Simulation summary

ordered Cd₀.₅Zn₀.₅BeO₂ [Pc]
functional: r²SCAN
unit cell volume: 156.0 Å³
number of atoms in the cell: 16

TaSi2 [I4/mmm]
functional: GGA-PBE
conventional cell volume (Z = 2): 88.57 Å³

beryllium cadmium sulfide (BeCd₃S₄) [P4̄3m]
functional: vdW-DF2
unit-cell volume (8 atoms): 192.6 Å³

niobium telluride (Nb₂Te₉) [P1̄]
functional: r2SCAN+rVV10
conventional cell volume (Z = 2): 723.1 Å³

Li2LaP2 [I4/mmm]
functional: r²SCAN
conventional cell volume: 179.9 Å³
number of formula units Z: 2
volume per atom: 17.99 Å³

Hf-Ti-Os-Ru compound Hf₄Ti₂OsRu [P4/mmm]
functional: SevenNet-l3i5 (machine-learned potential)
conventional cell volume: 146.7 Å³
number of atoms in the cell: 8
volume per atom: 18.34 Å³

Cd-Ir-Au-In compound Cd₄IrAuIn₂ [P6̄m2]
functional: GGA-PBEsol
unit-cell volume: 161.9 Å³
number of atoms in the cell: 8

Hf3O4 [P-1]
functional: r²SCAN
unit cell volume (70 atoms): 924.0 Å³

ZrAg6Al [P4/mmm]
functional: r2SCAN+SOC
volume of the unit cell: 142.6 Å³
number of atoms in the cell: 8
volume per atom: 17.83 Å³

BaMgB₂O₅ [C2]
functional: r²SCAN
unit cell volume (18 atoms): 236.1 Å³

RuNi3Ge2Si2 [Pm]
functional: GGA-PBEsol
cell volume V (8 atoms): 102.8 Å³

β-Si3N4 [P63/m]
functional: PET-OMat-S (machine-learned potential)
volume of the unit cell (14 atoms): 148.6 Å³

MgSiBi2 [P4/mmm]
functional: PET-OMat-S (machine-learned potential)
unit cell volume (Z = 1): 103.2 Å³

Cs2TeI6 [Fm-3m]
functional: GGA-PBE
cell volume V: 1630 Å³
number of atoms in the cell: 36

lithium calcium platinum silicide (LiCaPt₂Si₂) [P3̄m1]
functional: r²SCAN
volume of the unit cell (6 atoms): 103.5 Å³

calcium copper telluride (CaCu₂Te₂) [P3̄m1]
functional: r²SCAN
volume of the unit cell: 119.0 Å³
number of formula units Z: 1
volume per atom: 23.81 Å³

MoAs [P-6m2]
functional: SCAN+rVV10
unit cell volume (2 atoms): 31.57 Å³

scandium tin nitride (Sc₂SnN) [R3̄m]
functional: GGA-PBEsol
unit cell volume (hexagonal axes, 12 atoms): 198.8 Å³

ZnPbSTe [R3m]
functional: GGA-PBEsol
volume of the unit cell (hexagonal axes, Z = 3): 300.0 Å³

YCuOSe [R3̄m]
functional: r2SCAN+rVV10
conventional cell volume (hexagonal axes, 24 atoms): 397.9 Å³

Ca₃SiO [Pm3̄m]
functional: GGA-PBEsol
conventional cell volume: 101.4 Å³
number of formula units Z: 1

Mo-W compound Mo₇W [Im3̄m]
functional: GGA-PBEsol
cell volume: 246.3 Å³
number of formula units Z: 2

C₂₃H₂₅NO₄ [P1̄]
functional: HSE06+D3
conventional cell volume (Z = 2): 988.7 Å³

cerium plutonium chloride (CePuCl₆) [P6̄]
functional: r2SCAN+U
volume of the unit cell: 207.7 Å³
number of formula units Z: 1

gold gallium selenide (AuGaSe₂) [C2]
functional: WC
cell volume V: 185.8 Å³
number of formula units Z: 2

HfNbCAl [P6₃mc]
functional: GGA-PBEsol
cell volume V (Z = 2): 121.5 Å³

Zn₃Pb₃Se₅Te [P3m1]
functional: r2SCAN+SOC
unit cell volume (Z = 1): 368.6 Å³

holmium cobalt silicide (Ho₂Co₃Si₅) [C2/c]
functional: r²SCAN
conventional cell volume (Z = 4): 577.6 Å³
volume per atom: 14.44 Å³

AgCuTlInSe₄ [I4̄]
functional: GGA-PBEsol
volume of the conventional unit cell: 418.5 Å³
number of atoms in the cell: 16
volume per atom: 26.15 Å³

ordered Sc₀.₈Al₀.₂N [I4/m]
functional: PET-OMAD-S (machine-learned potential)
unit cell volume: 212.5 Å³
number of atoms in the cell: 20
volume per atom: 10.63 Å³

LiZn4InN4 [C2]
functional: HSE
unit cell volume (20 atoms): 241.0 Å³

A15 V₃Sb
functional: SevenNet-0 (machine-learned potential)
unit cell volume: 119.7 Å³
number of formula units Z: 2